Calculated properties

Calculations on YbNaRb2F6 [No. 148] with r²SCAN yield an average Bader volume of Rb of 25.3 Å³, an average Bader volume of Na of 7.7 Å³, an average Bader volume of Yb of 11.8 Å³ and an average Bader volume of F of 16.4 Å³.
With r2SCAN+U, we obtain for BaFe2O(BO3)2 [R32] an average Bader volume of Ba of 24.6 Å³, an average Bader volume of Fe of 10.3 Å³, an average Bader volume of B of 1.7 Å³ and an average Bader volume of O of 17.9 Å³.